First-principles data

| crystal | space group | system | theory | result | experimental value |
|---|---|---|---|---|---|
| SrBiPO₆ | P312, no. 149 | - | r2SCAN+D3(BJ) | lowest optical phonon at the zone centre (negative if imaginary) 110.1 cm⁻¹; mean electronic relative permittivity 3.923; long-wavelength refractive index (mean over directions) 1.981; birefringence (extraordinary less ordinary index) -0.378 | - |
| AcCrPoO₆ | P3̄1c, no. 163 | - | r2SCAN | volume 14.7 Å³ per atom | - |
| TaNb4Al | C2/m | - | r2SCAN | reflectance (450 nm) 54 %; reflectance (550 nm) 60 %; reflectance (633 nm) 64 %; reflectance (650 nm) 64 % | - |
| Ca₂EuBi₂ | P3̄m1, no. 164 | - | r2SCAN+U | mean spins with what they induce (Eu) 6.96 μB | - |
| W3As4 | C2/m | - | r2SCAN | states at Fermi level with spin-orbit coupling 0.45 per eV per atom | - |
| tin monoxide | R3, no. 146 | - | HSE06, on the structure from r2SCAN+rVV10, of the electrons alone, at long wavelengths | birefringence in HSE06 0.145; refractive index in HSE06 2.595 | SnO (P4/nmm): refractive index 2.78 (at 589 nm) |
| VB₂O₄ | C2/c, no. 15 | calculated at 300 K | r2SCAN+U | lattice thermal conductivity (a) 38 W/(m K); lattice thermal conductivity (b) 40 W/(m K); lattice thermal conductivity (c) 51 W/(m K) | - |
| CdInSbTe | R3m, no. 160 | Cd-on-In antisite (Cd_In) | HSE06 | transition level above valence band (0/-1) 0.03 eV; transition level below conduction band (0/-1) 0.78 eV | - |
| Zr2ZnGa2 | Fdd2 | - | r2SCAN | elastic constant (C11) 235 GPa; elastic constant (C12) 71.5 GPa; elastic constant (C13) 54.0 GPa; elastic constant (C22) 211 GPa; elastic constant (C23) 81.7 GPa; elastic constant (C33) 228 GPa | - |
| MgIn₂Ga | P2₁/m, no. 11 | - | r2SCAN | volume 23.2 Å³ per atom | - |
| Hf₅ZrN₆ | C2/m, no. 12 | - | r2SCAN | daylight through a 10 nm film 60 %; width of hyperbolic range 0.00 eV; mean interband ε2 from 800 to 2500 nm 12 | - |
| C₄H₃Br₃N₂ | P1̄, no. 2 | - | r2SCAN+rVV10 | distance to the next valence band 0.20 eV | - |